Computed values

the study of doping limits (r²SCAN+rVV10, against HSE06's band edges) gives SrIn2Se2S2 (Fddd, orthorhombic) a p-type doping limit relative to the valence band maximum of 0.26 eV.

the study of doping limits (r²SCAN, against HSE06's band edges) predicts that β-MgMoO4 (C2/m, monoclinic) has a p-type doping limit relative to the valence band maximum of 1.27 eV.

the study of doping limits (r²SCAN+rVV10, against HSE06's band edges) gives Ga2AsP (Pmc2_1, orthorhombic) a p-type doping limit relative to the valence band maximum of -1.01 eV and an n-type dopability limit below the conduction-band minimum (CBM) of -0.06 eV.

the study of doping limits (r²SCAN+rVV10, against HSE06's band edges) gives NaMg2InTe4 (Pmn2_1, orthorhombic) a p-type doping limit relative to the valence band maximum of 1.02 eV, an n-type dopability limit below the conduction-band minimum (CBM) of 0.80 eV and a minimum of the electron and hole doping limits of 0.80 eV.